Calculated properties

Q: What does r2SCAN+rVV10 give for (HfO₂)₀.₅₃₃(SrO)₀.₂₄₄(Al₂O₃)₀.₁₁₁(BaO)₀.₁₁₁ glass (remark: a learned potential made the glass)?
A: The density is 6.60 g/cm³.

Task: estimate the HSE06 result for a lithium substitutional on magnesium in chalcopyrite magnesium silicon phosphide (remark: further charges may be stable).
Answer: transition level above valence band (0/-1) 0.35 eV and transition level below conduction band (0/-1) 1.65 eV

Q: What does r2SCAN+U give for FeB4O7 (P21/m) (at 300 K)?
A: The lattice thermal conductivity is 11 W/(m K), the isotopically pure lattice thermal conductivity is 11 W/(m K), the lattice thermal conductivity in 100 nm grains is 7.7 W/(m K), the lattice thermal diffusivity is 4.0 mm²/s, the isochoric heat capacity is 2.74 MJ/(m³ K) and the heat capacity weighted anharmonic linewidth percent of frequency is 1.1.

Q: What does r2SCAN+rVV10 give for C₁₄H₂₀Cl₄N₂O₄U (P1̄)?
A: The bulk modulus is 15 GPa.

Task: estimate the r2SCAN+rVV10 with HSE06 band edges result for titanium monosilicide (110) on CdZnTe₂(112) [zincblende (110)] (remark: this method failed a lab check: a barrier's change between two metals on one substrate).
Answer: electron barrier 0.57 eV and hole barrier 0.96 eV

Task: estimate the r2SCAN+rVV10 result for AcSbS3 (P21) (no spin).
Answer: energy of formation -1.46 eV/atom

Q: What does SCAN give for SSeSnZn (P6₃mc)?
A: The volume is 27.4 Å³/atom.

Q: What does r2SCAN give for ilmenite-type CuVO3 (R-3) (+1.5% uniaxial strain along [0001])?
A: The calculated smallest direct gap is 0.766 eV.

Task: estimate the r2SCAN result for AgLa₂Sn (P4/mmm).
Answer: permittivity at 633 nm (ε1) -2.1 and permittivity at 633 nm (ε2) 16

Q: What does r2SCAN give for AlCo₂W (P4/mmm)?
A: The mean interband ε2 from 800 to 2500 nm is 29.

Q: What does HSE06 give for RbMnNpBr6 (P-31c)?
A: The calculated least direct gap is 3.83 eV.

Task: estimate the r2SCAN+rVV10 result for Cu₃P₂Ti (R3̄m).
Answer: net moment 0.00 μB/atom

Task: estimate the optB88-vdW result for AgMg₂Pt (P4/mmm).
Answer: volume 17.0 Å³/atom

Task: estimate the SevenNet-0 (machine-learned potential) result for Au₅Cu₄Pd (Cmmm).
Answer: elastic Debye temperature 174.7 K

Task: estimate the r2SCAN result for C₂NiPa₂ (I4/mmm).
Answer: electrons per atom (filled shells, Pa 6d) 2.8, electrons per atom (filled shells, Pa 5f) 1.5, band centre from the Fermi level (filled shells, Pa 5f) -1.75 eV, electrons per atom (filled shells, Ni 3d) 8.7, band centre from the Fermi level (filled shells, Ni 3d) -2.36 eV and electrons per atom (filled shells, C 2p) 3.0

Task: estimate the r2SCAN result for Fe₆₀Ni₁₂B₂₈ glass (remark: a learned potential made the glass).
Answer: density 7.34 g/cm³

Task: estimate the r2SCAN result for Mn₂Pd₉Sc (P4/mmm).
Answer: density 10.16 g/cm³, energy above competing phases 5 meV/atom, cohesive energy 4.47 eV/atom and states at Fermi level 0.71 per eV per atom

Q: What does r2SCAN give for Ho5Mg24 (I-43m)?
A: The shear modulus is 24.0 GPa, the Young's modulus is 60.6 GPa, the Poisson ratio is 0.26, the density is 3.32 g/cm³, the hydrostatic bulk modulus is 42.2 GPa and the universal anisotropy index is 0.25.

Q: What does r2SCAN+rVV10 give for (ZnO)₀.₇₉₃(In₂O₃)₀.₁₁₅(Ga₂O₃)₀.₀₃₄(SiO₂)₀.₀₅₇ glass (remark: a learned potential made the glass)?
A: The harmonic heat capacity (500 K) is 0.532 J/(g K) and the harmonic heat capacity (600 K) is 0.547 J/(g K).

Task: estimate the r2SCAN result for EuGe2-type CaSi2 (P-3m1).
Answer: bulk modulus 65 GPa

Q: What does HSE06 give for the (131) surface of CuMg5O6 (C2/m) (ending in CuMg5O6 over CuMg5O6, from the bulk band edges)?
A: The surface electron affinity is 1.85 eV.

Q: What does r2SCAN give for Cu₂Er₂O₅ (Pna2₁)?
A: The shear modulus is 56.9 GPa, the Young's modulus is 150 GPa, the Poisson ratio is 0.32, the density is 7.86 g/cm³, the hydrostatic bulk modulus is 138 GPa and the universal anisotropy index is 0.39.

Task: estimate the r2SCAN+rVV10 shifted to the HSE06 gap result for AgNSr₂ (R3̄m).
Answer: refractive index at 589 nm (across c) 2.29 and refractive index at 589 nm (along c) 4.90

Task: estimate the MACE-MPA-0 (machine-learned potential) result for V2CoNiSi2 (P-4m2) (-0.5% biaxial strain in the (001) plane).
Answer: volume 13.6 Å³/atom

Task: estimate the r2SCAN result for Zr4PN2 (Cmcm).
Answer: absorption of a small sphere in water (400 to 700 nm) 17 μm²/μm³ and absorption of a small sphere in water (700 to 1350 nm) 4.7 μm²/μm³

Task: estimate the HSEsol result for CaZr2Pt2 (I4/mmm).
Answer: calculated band gap 0.00 eV

Q: What does r2SCAN give for ZrAuIn2 (P4/mmm)?
A: The density is 10.45 g/cm³, the mean distance to the nearest neighbour is 3.057 Å, the lattice constant a is 4.405 Å, the lattice constant c is 4.240 Å and the mean distance from the Au site to its 12 nearest neighbours is 3.076 Å.

Task: estimate the r2SCAN result for Ag₂Mg₃Sr (P6/mmm).
Answer: density of states within about 0.2 eV of the Fermi level 0.498 states/eV per atom, Drude plasma energy (mean over directions) 5.867 eV, Drude plasma energy (in the basal plane) 5.187 eV, Drude plasma energy (along c) 7.034 eV, resistivity times mean free path, ρλ (mean over directions) 12.47 10⁻¹⁶ Ω m² and resistivity times mean free path, ρλ (in the basal plane) 14.84 10⁻¹⁶ Ω m²

Task: estimate the r2SCAN result for BeS₂Zn (I4̄2d) (temperature: 300).
Answer: lattice thermal conductivity in its best direction at 300 K by the Boltzmann equation in r2SCAN 21.19 W/(m K), mean lattice thermal conductivity with one isotope of each element at 300 K by the Boltzmann equation in r2SCAN 22.21 W/(m K), share of the heat-carrying phonons' scattering that is by four-phonon collisions at 300 K by the Boltzmann equation in r2SCAN 7.0 %, free path beyond which half of the heat is carried at 300 K by the Boltzmann equation in r2SCAN 245.3 nm, lattice thermal conductivity along a at 300 K by the Boltzmann equation in r2SCAN 21.19 W/(m K) and lattice thermal conductivity along b at 300 K by the Boltzmann equation in r2SCAN 21.19 W/(m K)

Q: What does r2SCAN shifted to the HSE06 gap give for Er₂S₃ (erbium(III) sulfide) (Pnma) (remark: 4f levels left out)?
A: The calculated onset above band gap is 0.71 eV, the onset of direct absorption at 10 per μm is 2.87 eV, the direct absorption at 589 nm is 1.1 per μm and the efficiency of an ideal solar cell 0.5 μm thick by direct absorption is 13.8 %.

Q: What does r2SCAN give for TiV₂ (I4/mmm)?
A: The shear modulus is 53 GPa and the Young's modulus is 138 GPa.

Task: estimate the PBEsol result for RuP4 (C2221) (on the lattice of FeP4).
Answer: hole mass (harmonic mean over directions) 0.297 m_e